Computed values

| formula | symmetry | case | method | remark | net moment [μB per atom] |
|---|---|---|---|---|---|
| Rb2BaPdV2O8 | P-1, No. 2 | - | r²SCAN+rVV10 | - | 0.0 |
| TiFeAl | Imma | - | r²SCAN | - | 0.4 |
| TaNiRuPt | Pmmm, No. 47 | - | r²SCAN | - | 0.2 |
| Ti2RuIr | P4/mmm, No. 123 | - | r²SCAN | - | 0.0 |
| CePt2Sn | P63/mmc, No. 194 | - | r²SCAN | - | 0.0 |
| TaV(PO4)3 | R3c, No. 161 | - | r²SCAN+U | - | 0.1 |
| MgIn2SiN4 | I-4, No. 82 | - | r²SCAN | - | 0.0 |
| Sc7Au2S2 | Imm2, No. 44 | - | r²SCAN | - | 0.2 |
| Pd2Pt7 | P-31m, No. 162 | - | r²SCAN | - | 0.1 |
| Tl3PbPu2Te6 | C2/m, No. 12 | - | r²SCAN+rVV10 | - | 0.0 |
| CrZrTe4 | P2/m, No. 10 | - | r²SCAN+rVV10 | - | 0.4 |
| Ag2S2O7 | P-1, No. 2 | - | r²SCAN+rVV10 | - | 0.0 |
| Zn8AlSi7Sb16 | I-4, No. 82 | - | HSEsol | - | 0.0 |
| Mn2Fe3Pt5 | P4/mmm | on the lattice of Mn2Fe3Ni5 | GGA-PBEsol | doubtful | 0.4 |
| ordered ScZr0.25Ti0.75Co2 | Pm-3m, No. 221 | - | GGA-PBEsol | doubtful | 0.1 |
| Tl2Mg15Be15S32 | P-4, No. 81 | - | r²SCANh | - | 0.0 |
| La2ScIn | P21/m | - | r²SCAN | - | 0.0 |
| Ti5Co | P4/mmm | - | PBEsol+SOC | - | 0.0 |
| CaV2O4 | Fd-3m, No. 227 | - | GGA-PBEsol | - | 0.6 |
| CrF3·9H2O | R3, No. 146 | - | r²SCAN+U+rVV10 | - | 0.1 |
| Ca8Al2Bi | Immm, No. 71 | - | r²SCAN | - | 0.1 |
| CaEu2TaO6 | P21/c | - | r²SCAN | - | 0.0 |
| FeN | P63mc, No. 186 | - | r²SCAN | - | 0.0 |
| BiGa2FeO6 | R3, No. 146 | - | r²SCAN+rVV10 | not the ground state | 0.5 |
| FeRhPd | P4/nmm | (100) surface, 6.7 Å film | LDA | - | 1.2 |
| MnZn2CoSe4 | P-42m, No. 111 | ε = +1.5% along [001], all other strain components zero | TM | - | 1.0 |
| Mn5Si2 | P41212, No. 92 | - | r²SCAN | - | 0.1 |
| Tl2MgMnF6 | Fm-3m, No. 225 | - | r²SCAN+U | - | 0.0 |
| LaRuSi | P4/nmm, No. 129 | - | r²SCAN+rVV10 | - | 0.0 |
| Cu8Co | I4/mmm, No. 139 | - | GAM | - | 0.2 |
| MoNiIr2 | I4/mmm, No. 139 | - | r²SCAN | - | 0.1 |
| SmRuH4 | Cmcm, No. 63 | - | HSE06+D3 | 4f moments left out | 0.0 |